DFT results

| formula | symmetry | method | result |
|---|---|---|---|
| Mg5Ni | P4/mmm | r2SCAN | volume of the unit cell (Z = 1) 115.5 Å³; volume per atom 19.25 Å³ |
| VTiO4 | C2/m | r²SCAN+U | volume of the unit cell 244.8 Å³; number of formula units Z 4 |
| SnTlLiTe2 | C2/m | r²SCAN+rVV10 | conventional cell volume (20 atoms) 632.6 Å³ |
| V15HfCa16O48 | P-1 | r²SCAN+U | volume of the conventional unit cell 871.2 Å³; number of atoms in the cell 80; volume per atom 10.89 Å³ |
| PtNdAsO | Pmmn | r²SCAN+rVV10 | volume of the unit cell 427.9 Å³; number of formula units Z 6 |
| IrRu2TiO8 | P2/m | SevenNet-0 (machine-learned potential) | volume of the unit cell (12 atoms) 130.2 Å³; volume per atom 10.85 Å³ |
| V3ZrSi4 | Pmm2 | PBE | unit cell volume 115.0 Å³; number of formula units Z 1; volume per atom 14.38 Å³ |
| SrLi2GeS3Se | Cm | HSE06 | volume of the unit cell 349.2 Å³; number of atoms in the cell 16 |
| Ni3IrGe2 | Pmc21 | r2SCAN | unit cell volume (12 atoms) 148.7 Å³ |
| AgNi2Mo | P4/mmm | PBEsol | volume of the unit cell (Z = 1) 52.43 Å³ |
| InBa3O4F | I4/mcm | PBEsol | cell volume 640.6 Å³; number of formula units Z 4 |
| TiCd2SiO6 | Fm-3m | PW91 | unit cell volume 419.1 Å³; number of formula units Z 4 |
| Tl3SeO4F | I4/mcm | HSE06 | volume of the unit cell 709.5 Å³; number of atoms in the cell 36 |
| BiNi4Hf4Sb3 | Fmm2 | rVV10 | unit cell volume 1050 Å³; number of formula units Z 4; volume per atom 21.88 Å³ |
| NbTiC2 | I41/amd | r2SCAN | unit-cell volume (Z = 4) 171.4 Å³ |
| Cd2Sn4S3Te3 | P3m1 | r2SCAN | unit cell volume (12 atoms) 322.2 Å³ |
| AlAgS2 | P3m1 | r²SCAN-L | unit cell volume (Z = 1) 73.35 Å³ |
| Ru5MoNb2B2 | P4/mbm | r2SCAN | volume of the conventional unit cell (20 atoms) 261.6 Å³; volume per atom 13.08 Å³ |
| 2-MnP4 | - | MACE-MPA-0+D3(BJ) (machine-learned potential) | unit cell volume (Z = 2) 138.3 Å³; volume per atom 13.83 Å³ |
| rocksalt GeSe | - | r²SCAN+rVV10 | conventional cell volume (8 atoms) 175.1 Å³; volume per atom 21.88 Å³ |
| AgScSe2 | I41/amd | PBE | unit cell volume 363.2 Å³; number of atoms in the cell 16 |
| In3Al2N5 | I-4m2 | PBEsol | unit cell volume (20 atoms) 265.8 Å³ |
| Sr3MgO4 | Pnnm | r²SCAN+U | unit cell volume 498.9 Å³; number of atoms in the cell 32; volume per atom 15.59 Å³ |
| CoPrSrO4 | I4mm | r²SCAN+U | unit cell volume 175.4 Å³; number of atoms in the cell 14 |
| Sn2Zn2Sb3P | C2 | r²SCAN+rVV10 | volume of the unit cell (16 atoms) 458.9 Å³ |
| Ti2C | P-3m1 | GFN1-xTB (tight binding) | volume of the unit cell 38.08 Å³; number of formula units Z 1 |
| Mn2CuGeS4 | I-42m | r2SCAN | cell volume V 330.9 Å³; number of atoms in the cell 16 |
| HfCeO4 | P4/mmm | PBEsol | volume of the unit cell 71.43 Å³; number of atoms in the cell 6; volume per atom 11.91 Å³ |
| W | Im-3m | PBEsol | volume of the unit cell 31.38 Å³; number of atoms in the cell 2 |
| Ga2IrMn | P4/mmm | PBEsol | unit-cell volume (Z = 1) 53.52 Å³; volume per atom 13.38 Å³ |
| HfZr3S8 | P-3m1 | PET-OMat-S+D3(BJ) (machine-learned potential) | conventional cell volume 260.9 Å³; number of atoms in the cell 12 |
| CaGeP2 | I-42d | PBEsol | unit cell volume 356.4 Å³; number of formula units Z 4; volume per atom 22.28 Å³ |